Calculated properties

compound; space group; system; method; remark; result
orthorhombic Ca3 In3 Mg2; Immm; -; DFT (r2SCAN); metallic, and in good metals electrons carry most of the heat; "Pugh's ratio B/G 1.37; compressional wave velocity 4.23 km/s; shear wave velocity 2.57 km/s; average sound velocity 2.84 km/s; Debye temperature 284 K; minimum phonon thermal conductivity 0.59 W m⁻¹ K⁻¹"
monoclinic Ca3 Na2 O8; C2/c; -; derived from HSE06, and from the study of self-trapping (r²SCAN, with the carrier's self-interaction removed), with any spin-orbit correction; -; calculated energy gap, corrected for any spin-orbit coupling, minus the depth of the self-trapped hole (STH) state measured from the VBM 1.85 eV
orthorhombic Pd1 Pt1 Se2; Pmmm; -; hybrid DFT (HSE06); -; calculated Eg 0.08 eV
rhombohedral Cl12 La7 Sn1; R-3; -; r²SCAN+rVV10; -; "Vzz at the Sn nucleus 5.15 ×10²¹ V/m²; tin electric field gradient (EFG) asymmetry parameter 0.00"
monoclinic Ce1 Cl6 Cu1 Na1; C2/c; -; r²SCAN+rVV10; -; formation energy -1.90 eV per atom
monoclinic Mg1 Rh1 Si2 Y1; C2/m; -; DFT (r2SCAN); -; "second-order elastic constant C44 44.3 GPa; second-order elastic constant C55 52.6 GPa; second-order elastic constant C66 77.1 GPa; second-order elastic constant C15 -3.0 GPa; second-order elastic constant C25 -4.8 GPa; second-order elastic constant C35 -12.5 GPa"
monoclinic Cu1 Ga1 Y1; C2/m; -; DFT (r2SCAN); -; "shear modulus of elasticity 50.5 GPa; Young modulus 127 GPa; Poisson ratio 0.26; density 6.53 g cm⁻³; K 86.4 GPa; universal anisotropy index A^U 0.34"
cubic Ca1 H6 Ir1 Li1; F-43m; -; DFT (r2SCAN); -; cohesive energy including spin-orbit coupling 3.32 eV per atom
orthorhombic Co1 Cu1 Ir1 S4; Imma; -; DFT (r2SCAN); -; "shear modulus of elasticity 43.6 GPa; Young modulus 117 GPa; Poisson ratio 0.34; density 6.54 g cm⁻³; K 124 GPa; universal anisotropy index A^U 0.18"
monoclinic N7 Na1 P4; C2/c; -; DFT (r2SCAN); -; bulk modulus 116 GPa
CsRbAu2; P4/mmm; -; DFT (r2SCAN); -; electron effective mass 0.26 m_e
hexagonal K2GeF6; P6_3mc; -; r²SCAN shifted to the HSE06 gap; -; "direct-transition absorption onset at α = 1 × 10⁴ cm⁻¹ 9.27 eV; calculated E_onset − Eg 0.48 eV; direct-transition absorption onset at α = 10 × 10⁴ cm⁻¹ 9.58 eV; optical absorption coefficient for vertical transitions at a wavelength of 589 nm 0.00 per μm; ideal PCE at 0.5 μm absorber thickness (direct transitions only) 0.0 %"
triclinic C12H19BO4; P-1; -; r²SCAN+rVV10; -; volume 8.3 Å³ per atom
PtPb; P63/mmc; -; DFT (r2SCAN); -; DOS at the Fermi level (SOC included) 0.49 per eV per atom
NbBr3Cl; C2/m; -; r²SCAN+rVV10 shifted to the HSE06 gap; -; "calculated E_onset − Eg 0.59 eV; direct-transition absorption onset at α = 10 × 10⁴ cm⁻¹ 2.68 eV; optical absorption coefficient for vertical transitions at a wavelength of 589 nm 0.39 per μm; ideal PCE at 0.5 μm absorber thickness (direct transitions only) 15.2 %"
rhombohedral In1 S1 Zr2; R3m; -; DFT (r2SCAN); -; ρλ product along the least favorable axis 43.5 ×10⁻¹⁶ Ω m²
Pa-3 SrN2O6(110) on top of Pm-3m CsBr(110); -; -; r²SCAN+rVV10; -; "ideal work of separation 0.337 J/m^2; shortest interatomic distance across the interface 3.07 Å; interface dipole barrier 0.901 eV"
RhCuPt3; I4mm; -; PET-OMat-S (machine-learned potential); -; volume 14.8 Å³ per atom
hexagonal Al3 C3 Lu1; P6_3/mmc; -; r²SCAN+SOC; The undoped crystal's own electrons and holes change the coefficient by 10 μV/K or more up to 10¹⁹ per cm³ at 600 K and up to 10²⁰ at 900 K, and the second set's often at heavier doping and lower temperature too. Those values, of which some even have their sign reversed, hang on the gap, and on giving electrons and holes the same relaxation time. r2SCAN usually makes a gap too narrow. HSE06 gives these bands a gap of 0.70 eV; "Seebeck coefficient S of the undoped material at room temperature -78 μV/K; Seebeck coefficient S of the undoped material at 600 K -80 μV/K; Seebeck coefficient S of the undoped material at 900 K -92 μV/K"
trigonal B1 Ga5 N6; P3m1; -; DFT (r2SCAN); -; "softest optical mode frequency at q = 0 (negative if unstable) 71.06 cm-1; one-third of the trace of the high-frequency dielectric tensor 5.408; zero-frequency electronic refractive index (directional average) 2.325; birefringence (ne − no) -0.019"
Cd3S2Se; Fdd2; Cl substituting for Se, 1 in 4; r²SCAN+D4; -; substitutional energy 0.56 eV
Cr7Al; I4/mmm; -; DFT (PBEsol); -; softest optical mode frequency at q = 0 (negative if unstable) 203.6 cm-1
monoclinic La3 S1 Te2; C2/m; -; hybrid DFT (HSE06); -; calculated Eg 0.00 eV
tetragonal Au1 Mg5 Rh4; P4/mmm; (101) face, outermost layer a half layer of MgAu, subsurface MgRh; DFT (r2SCAN); -; γ_surf 1.76 J/m^2
tetragonal Be2 Ge1 P4 Sn1; I-4; H interstitial, optimal growth conditions for forming the defect; r²SCAN with HSE06 band edges; -; "energy of formation for net charge +1 with the electron chemical potential at the VBM 0.98 eV; energy of formation for net charge 0 with the electron chemical potential at the VBM 2.47 eV; energy of formation for net charge -1 with the electron chemical potential at the VBM 3.60 eV"
monoclinic Li3 Mg2 Np1 S6; C2/m; -; r²SCAN shifted to the HSE06 gap; -; "calculated E_onset − Eg 0.27 eV; direct-transition absorption onset at α = 10 × 10⁴ cm⁻¹ 2.86 eV; optical absorption coefficient for vertical transitions at a wavelength of 589 nm 0.0052 per μm; ideal PCE at 0.5 μm absorber thickness (direct transitions only) 13.5 %"
La(111) on TiN(001) (rock salt structure); -; -; r²SCAN+rVV10; -; "ideal work of separation 1.97 J/m^2; adhesion work (no more than twice the surface energy of the metal) 1.70 J/m^2; θc 0 °; interfacial distance 2.55 Å"
LaY0.75Al0.25O3–KSb0.5Ta0.5O3 heterointerface (substrate: LaScO3(001)); -; -; a dielectric-dependent hybrid+SOC; -; "valence band step from KSb0.5Ta0.5O3 to LaY0.75Al0.25O3 0.151 eV; calculated energy gap of LaY0.75Al0.25O3 6.65 eV; calculated energy gap of KSb0.5Ta0.5O3 4.50 eV"
tetragonal Al4 Fe3 Ni1; P4/mmm; (100) face, outermost layer a half layer of Al, subsurface Fe3Ni; DFT (r2SCAN); -; E_vac − EF 4.13 eV
orthorhombic Ag1 Au2 Pt1; Cmmm; -; DFT (r2SCAN); -; "5d-projected local density of states at the Fermi level per eV per platinum atom 0.43; 4d-projected local density of states at the Fermi level per eV per silver atom 0.023; 5d-projected local density of states at the Fermi level per eV per gold atom 0.12"
tetragonal Sc1 Zn1 Zr1; P4/nmm; -; SevenNet-l3i5 (machine-learned potential); -; softest optical mode frequency at q = 0 (negative if unstable) 71.14 cm-1
rhombohedral Gd1 O1 P1 Zn1; R-3m; calculated at 600 K; DFT (r2SCAN); -; "κph ∥ a 4.7 W m⁻¹ K⁻¹; κL along b 4.7 W m⁻¹ K⁻¹; κL along c 2.6 W m⁻¹ K⁻¹"